Simulation summary

DFT (r2SCAN) predicts that bismuth copper oxytelluride (P4/nmm, #129) has a Poisson ratio of 0.37, a density of 8.84 g/cm³ and a hydrostatic bulk modulus of 74.7 GPa.
DFT (r2SCAN) predicts that Ga6ZnAg2 (C2/m, #12) has a colour CIELAB (L*) of 92, a colour CIELAB (a*) of 1, a colour CIELAB (b*) of -1 and a colour CIELAB (C*) of 1.
r2SCAN with spin–orbit coupling gives holes in skutterudite Os4ThAs12 (remark: The undoped crystal's own electrons and holes change the coefficient by 10 μV/K or more up to 10¹⁸ per cm³ at 600 K and up to 10¹⁹ at 900 K, and the second set's often at heavier doping and lower temperature too. Those values hang on the gap, and on giving electrons and holes the same relaxation time. r2SCAN usually makes a gap too narrow. HSE06 gives these bands a gap of 0.65 eV) a highest power factor over relaxation time (with a coefficient of at least 100 microvolt per K, 300 K) of 2.8 ×10¹⁰ W/(m K² s).
hybrid DFT (HSE06) predicts that the N_P-Si_Ga complex in zinc-blende gallium monophosphide (F-43m, #216) has a binding energy (positive if they attract) (N_P(0) + Si_Ga(+1) → N_P–Si_Ga(+1)) of -0.07 eV, a binding energy (positive if they attract) (N_P(0) + Si_Ga(+1) + e⁻ → N_P–Si_Ga(0)) of 0.40 eV and a binding energy (positive if they attract) (N_P(0) + Si_Ga(+1) + 2 e⁻ → N_P–Si_Ga(-1)) of 0.80 eV.
DFT (r2SCAN) gives BaCu6Al12 (R-3m) a field gradient Vzz (Ba) of -5.07 ×10²¹ V/m², a field gradient's asymmetry (Ba) of 0.00, a quadrupole coupling size (Ba) of 28.9 MHz, a highest NQR line (Ba) of 14.5 MHz, a field gradient Vzz (Cu) of 1.12 ×10²¹ V/m² and a field gradient's asymmetry (Cu) of 0.15.
HSE06 with spin–orbit coupling gives Cd0.1875Mg0.8125Se/Hg0.25Cd0.75S on InP(001) an electron barrier from the first layer into the second of -1.200 eV, a hole barrier from the first layer into the second of -0.210 eV, a theoretical first layer's gap of 3.011 eV and a theoretical second layer's gap of 1.602 eV.
r2SCAN+U predicts that Mn2O(PO4) (C2/c) has a bulk modulus of 137 GPa.
r2SCAN+rVV10 with HSE06 band edges gives the N_S defect in ottemannite ditin trisulfide (site 4c at 0.02 0.25 0.39, in the growth that favours it most) a formation energy with Fermi level at valence band top (charge +1) of 2.56 eV, a formation energy with Fermi level at valence band top (charge 0) of 2.60 eV and a formation energy with Fermi level at valence band top (charge -1) of 2.99 eV.
r2SCAN+rVV10 predicts that MoCu2Se4 (P-42m, #111) has a bulk over shear modulus of 1.63, a longitudinal sound speed of 3.08 km/s, a transverse sound speed of 1.79 km/s, a mean sound speed of 1.98 km/s, a Debye temperature of 206 K and a minimum lattice thermal conductivity of 0.45 W/(m K).
DFT-PBEsol predicts that MgZnHfTiN4 (P2/m) has a formation energy of -1.19 eV/atom.
DFT (r2SCAN) gives Al5Ru6Sc (Immm, #71) an electrons per atom (filled shells, Sc 3d) of 1.8, a band centre from the Fermi level (filled shells, Sc 3d) of -2.20 eV, an electrons per atom (filled shells, Ru 4d) of 7.6, a band centre from the Fermi level (filled shells, Ru 4d) of -2.01 eV, an electrons per atom (filled shells, Al 3p) of 2.0 and a band centre from the Fermi level (filled shells, Al 3p) of -3.37 eV.
r2SCAN+rVV10 gives NbTa2Te6 (C2/m, #12) a states at Fermi level with spin-orbit coupling of 0.38 per eV per atom.
DFT (r2SCAN) gives Ga2CuNi (Pnma, #62) a unscreened plasma energy of free electrons of 5.56 eV, a least unscreened plasma energy over polarisations of 4.36 eV, a lowest plasmon of 15.31 eV, a sunlight absorbed by an opaque piece of 39 %, a daylight through a 10 nm film of 18 % and a width of hyperbolic range of 0.00 eV.
DFT (r2SCAN) predicts that W2NbTa6 (C2/m, #12) has a mean Bader charge (Ta) of 0.21 e, a mean Bader charge (Nb) of 0.47 e and a mean Bader charge (W) of -0.88 e.
r2SCAN+rVV10+SOC gives a neutral Pt vacancy (site 3 of 4) in HfPt9Sn2 (P4/mmm) (24-atom cell) (remark: doubtful: the average over energy may be far from the value at the Fermi level itself, and can even change the other way) a density of states within about 0.4 eV of the Fermi level of 0.329 states/eV per atom.
DFT (r2SCAN) predicts that Al3RbCs2F12 (R-3m, #166) has an energy above hull of 0.0 meV/atom, a cohesive energy of 4.96 eV/atom and a density of 3.98 g/cm³.
DFT (r2SCAN) gives CaAs2O6 (P6_3/mcm, #193) a shear modulus of 64.7 GPa, a Young's modulus of 167 GPa, a Poisson ratio of 0.29, a density of 4.57 g/cm³, a hydrostatic bulk modulus of 124 GPa and a universal anisotropy index of 1.3.
HSE06+D3 gives Sn3Hf2S2Se8 (P3m1, #156) (+4.5% biaxial strain in the (0001) plane) a lattice constant a of 3.923 Å, a lattice constant c of 30.55 Å, a density of 5.748 g/cm³, a mean distance to the nearest neighbour of 2.692 Å, a shortest distance from Sn to its first shell of neighbours of 2.641 Å and a longest distance from Sn to its first shell of neighbours of 2.730 Å.
DFT (r2SCAN) gives Au2PdY (Pmmn, #59) a permittivity at 633 nm (ε1) of 0.05 and a permittivity at 633 nm (ε2) of 14.
DFT (r2SCAN) gives MnSc2ZrS6 (R3) (at 600 K) a cubic forces at classical thermal displacements percent of harmonic of 27, a four phonon percent of heat carrying phonons scattering of 13 and a tunnelling percent of conductivity of 28.
DD-r2SCANH predicts that Ti4MgCaO10 (Amm2, #38) (-1% uniaxial strain along [001]) has a theoretical smallest direct gap of 6.161 eV.
DFT (r2SCAN) gives Ru2YSiP (I4mm, #107) a field gradient Vzz (Si) of 2.73 ×10²¹ V/m², a field gradient's asymmetry (Si) of 0.00, a field gradient Vzz (P) of 2.23 ×10²¹ V/m² and a field gradient's asymmetry (P) of 0.00.
DFT (r2SCAN) predicts that SnIrRhHf (I-4m2, #119) has an interband ε2 (3 eV) of 25 and an interband ε2 (5 eV) of 14.
r2SCAN with HSE06 band edges predicts that the Ti_Ge defect in TiGeO4 (Cmmm, #65) (in the growth that favours it most) has a formation energy with Fermi level in mid gap of 0.29 eV.